DFT results

LiThNSe [R-3m]
functional: r2SCAN
energy above the convex hull: 4 meV atom⁻¹
cohesive energy: 5.62 eV atom⁻¹
mass density: 7.20 g/cm^3
ΔH_f (incl. SOC): -1.908 eV atom⁻¹

LaPd2CuGa2 [#65]
functional: r2SCAN
width of the hyperbolic frequency range: 0.00 eV
mean imaginary dielectric constant ε₂ due to interband transitions at wavelengths of 800 to 2500 nm: 31

olivine-type Mn2SiS4
functional: HSE06
calculated E_g^dir: 2.53 eV

Ta2C [Pnnm]
functional: r2SCAN
ΔH_f: -0.7 eV atom⁻¹
measured: Ta2C (P-3m1): formation enthalpy = -48.5 kcal/mol (298 K)

TiRh4Zn2Al(100) surface [#123], TiRh2Zn termination above Rh2ZnAl
functional: r2SCAN
WF: 4.7 eV

La8SiAs5 [#82]
functional: r2SCAN+rVV10
cell volume per atom: 28 Å^3/atom

chalcopyrite zinc tin diarsenide [#122]
functional: r2SCAN+rVV10
average Zn Bader charge: 0.58 e
average Sn Bader charge: 0.82 e
average As Bader charge: -0.70 e

K3RuBr6 [#14]
functional: r2SCAN+rVV10
calculated VBM–CBM gap: 0.6 eV

Cs2NiP2S6 [#14], for T = 300 K
functional: r2SCAN+rVV10
cubic anharmonic force as a percentage of the harmonic force at classical thermal displacements: 18
four-phonon percentage of the total scattering rate of heat-carrying phonons: 15
coherences' conductivity κ_C as a percentage of total lattice thermal conductivity: 12

LaHf [#221]
functional: vdW-DF3-opt2
ΔH_f: 0.4 eV atom⁻¹

Al16As15PS48 [#8]
functional: optB86b-vdW
magnetic moment per atom: 0.0 μ_B/atom

Ta9Nb2 [#12]
functional: PET-OMAD-S (machine-learned potential)
cell volume per atom: 18 Å^3/atom

quartz (silicon(IV) oxide) [#154], hafnium–vacancy complex (Hf_Si–V_Si)
functional: PBE0
remark: the host may rearrange around Hf_Si–v_Si(-1); Hf_Si–v_Si can rearrange into a lower defect
pair binding energy for (Hf_Si–V_Si) (q = -1) from Hf_Si (q = 0) + V_Si (q = -1) (> 0 is attractive): 4.30 eV

CaLa4Y3Te8 [#166]
functional: r2SCAN+rVV10
color coordinate L*: 48
a* coordinate in CIELAB color space: 21
color parameter b*: 7
CIELAB chroma C*: 22

RaCu3O4 [#65]
functional: r2SCAN
energy above the convex hull: 1 meV atom⁻¹
cohesive energy: 4.32 eV atom⁻¹
mass density: 6.31 g/cm^3
ΔH_f (incl. SOC): -1.259 eV atom⁻¹

GdPtSi [I41md], (100) surface, 8.2 Å film
functional: PBEsol
calculated VBM–CBM gap: 0.0 eV

TmBi2O4Cl [#123]
functional: HSE06
remark: 4f levels left out
calculated E_g^dir: 2.75 eV

YFeCo3B [#191]
functional: PBEsol+DMFT at 600 K with a fixed double counting
magnetic-ion contribution to the states at the poorer edge of the DMFT gap (0 if there is no gap or a wide band sets it): 0.00 %

wolframite indium orthotantalate(11-1) surface [#13], O termination above O and O, from the bulk band edges
functional: HSE06
E_vac − E_CBM: 3.2 eV

V9O22 [#4]
functional: r2SCAN+U
m_e*: 29.00 mₑ

PtSc6O12 [#148], for T = 600 K
functional: r2SCAN
lattice thermal conductivity (κ_l) along [100]: 2.2 W m-1 K-1
lattice thermal conductivity κ_l in the b direction: 2.2 W m-1 K-1
κ_L along c: 2.5 W m-1 K-1

AlS [Fm-3m]
functional: PBEsol
cell volume per atom: 17 Å^3/atom

Mg2HfZr9 [#123]
functional: r2SCAN
remark: metallic, and in good metals electrons carry most of the heat
bulk-to-shear modulus ratio: 2.04
speed of sound (longitudinal): 4.69 km s⁻¹
transverse sound velocity: 2.55 km s⁻¹
Debye-averaged speed of sound: 2.85 km s⁻¹
Debye temperature: 299 K
minimum lattice thermal conductivity: 0.68 W m-1 K-1

Ti2IrB2(221) surface [#58]
functional: r2SCAN
WF: 4.4 eV

GdI4 [#12]
functional: HSE06
calculated VBM–CBM gap: 2.3 eV

CuSn2As3 [#9]
functional: PBEsol
bulk modulus: 63 GPa

SrCuZn [#187]
functional: r2SCAN
shear modulus: 16.2 GPa
modulus of elasticity: 43.3 GPa
Poisson coefficient: 0.34
mass density: 5.07 g/cm^3
inverse volume compressibility: 43.1 GPa
universal anisotropy: 0.15

Cd2InPN4 [#31]
functional: MACE-MPA-0 (machine-learned potential)
shear modulus (VRH average): 43.17 GPa
E_Hill: 115.1 GPa
Poisson's ratio ν_H in the Hill approximation: 0.333
polycrystalline P-wave velocity: 5.206 km s⁻¹
transverse elastic wave velocity in the polycrystal: 2.606 km s⁻¹
Debye temperature from elastic constants: 361.7 K

Hf2BiSb [#99]
functional: r2SCAN
calculated VBM–CBM gap: 0.0 eV

Ag3IrF7 [#8]
functional: r2SCAN
m_e* (2° from c*): 8.4 mₑ
electron effective mass m_e* along the b direction: 12 mₑ
electron effective mass at 2° from the a axis: 19 mₑ

bismuth nickel oxide (BiNiO3) [#11]
functional: r2SCAN+U
2p orbital population per O atom (occupied states): 5.0
centroid of the occupied O 2p PDOS (E_VBM = 0): -3.15 eV

V8Pt [#139]
functional: r2SCAN
average V Bader charge: 0.23 e
average Pt Bader charge: -1.83 e